Calculated properties

Task: estimate the PET-MAD-S 1.6 (machine-learned potential) result for ScGaAlN3 [P3m1].
Answer: volume of the conventional unit cell 57.75 Å³ and number of formula units Z 1

Q: What does DFT (r2SCAN) give for Cs₈Mn₂S₉ [P1]?
A: The volume of the unit cell (19 atoms) is 662.9 Å³.